DFT results

* GaIn3Sb4 (strain: −0.3%): PBEsol mixing energy relative to the binary end members 10.3 meV per atom
* BN (3C polytype, 9 µm layer, dopant conc. 2E+15 cm⁻³): PBEsol mixing energy relative to the binary end members 0.0 meV per atom
* GaInSb2 (strain: −0.3%): PBEsol mixing energy relative to the binary end members 15.6 meV per atom